Sc3Hf2TiIr6 (#65) was studied in GGA-PBEsol, where its conventional cell volume (24 atoms) equals 391.0 Å³ and its volume per atom equals 16.29 Å³.
Within r²SCAN, U2Co3Si5 (Ibam) is found to have a conventional cell volume (Z = 4) of 591.2 Å³ and a volume per atom of 14.78 Å³.
CsRb2Bi (#186) was studied in r²SCAN+rVV10, where its conventional cell volume (Z = 2) equals 419.0 Å³ and its volume per atom equals 52.37 Å³.
Within r²SCAN+D4, AgBi3 (#44) is found to have a conventional cell volume (8 atoms) of 231.8 Å³ and a volume per atom of 28.97 Å³.
TiMoN (#74) was studied in GGA-PBEsol, where its conventional cell volume (12 atoms) equals 141.4 Å³.
In3AsS2 (#71) was studied in r²SCAN+SOC, where its conventional cell volume (Z = 2) equals 269.5 Å³.
Y4Pd2Ag (#166) was studied in r²SCAN, where its conventional cell volume (hexagonal axes, 21 atoms) equals 516.9 Å³ and its volume per atom equals 24.62 Å³.
Within EAM (force field), CoCu2Ni (Cmmm) is found to have a conventional cell volume (8 atoms) of 91.07 Å³ and a volume per atom of 11.38 Å³.
Within r²SCAN, Ni8Au (I4/mmm) is found to have a conventional cell volume of 203.8 Å³, a number of formula units Z of 2 and a volume per atom of 11.32 Å³.
TaVAl2 (#123) was studied in MACE-MPA-0 (machine-learned potential), where its conventional cell volume equals 62.62 Å³ and its number of atoms in the cell equals 4.
Within GGA-PBE, InGaBi2 (P3m1) is found to have a conventional cell volume of 147.3 Å³, a number of atoms in the cell of 4 and a volume per atom of 36.83 Å³.
Within GGA-PBEsol, CoGa2Al6 (#189) is found to have a conventional cell volume (Z = 1) of 140.1 Å³ and a volume per atom of 15.56 Å³.
ZrTi3Si4 (#6) was studied in LAK, where its conventional cell volume equals 126.2 Å³ and its number of formula units Z equals 1.
Within r²SCAN, Pb2Pa2O7 (#227) is found to have a conventional cell volume (88 atoms) of 1494 Å³.
BN (#42) was studied in LDA, where its conventional cell volume (Z = 4) equals 69.86 Å³.
BaCu2Ga (#166) was studied in vdW-DF-C09, where its conventional cell volume (hexagonal axes) equals 260.2 Å³ and its number of atoms in the cell equals 12.